{"formula": "KLiTcBr6", "sg": "#163", "xc": "r2SCAN+rVV10", "K-site V_zz [×10²¹ V/m²]": -0.86, "η_Q(K)": 0.00, "absolute value of the nuclear quadrupole coupling constant of potassium [MHz]": 1.26, "highest NQR transition frequency for K [MHz]": 0.629, "Li-site V_zz [×10²¹ V/m²]": 0.011, "η_Q(Li)": 0.02}
{"formula": "cubic LaSe(100)/defect chalcopyrite ZnIn2Te4(100)", "xc": "r2SCAN+rVV10", "minimum distance across the interface d_min [Å]": 3.22, "interface dipole [eV]": -2.58}
{"formula": "CsGa7", "sg": "#166", "xc": "r²SCAN", "highest phonon energy ħω_max [meV]": 31}
{"formula": "cubic NbC(100)/β-W(100)", "xc": "r2SCAN+rVV10", "ideal work of separation (W_sep) [J m⁻²]": 3.95, "minimum distance across the interface d_min [Å]": 2.22, "contact potential difference [eV]": -1.46}
{"formula": "SrCu2Sb2", "sg": "#129", "xc": "r²SCAN", "Sr-site V_zz [×10²¹ V/m²]": 1.88, "η_Q(Sr)": 0.00, "absolute value of the nuclear quadrupole coupling constant of strontium [MHz]": 13.9, "highest NQR transition frequency for Sr [MHz]": 2.31}
{"formula": "Bi2MnGaO6", "sg": "#1", "xc": "r2SCAN+U", "remark": "without LO-TO splitting", "highest optical phonon frequency at Γ [cm⁻¹]": 681}
{"formula": "amorphous Sc2O3", "case": "Yb on Sc's site", "xc": "HSE", "remark": "this method failed its lab check; a learned potential made the glass", "standard deviation of the (0/-1) charge transition level above the VBM across sites [eV]": 0.19}
{"formula": "CdHg6Te7", "sg": "Cm", "case": "neutral Te vacancy (site 7 of 7), 42-atom cell", "xc": "r²SCAN", "mean outward relaxation of the nearest neighbours around the defect [Å]": -0.110, "maximum host-atom displacement [Å]": 2.398}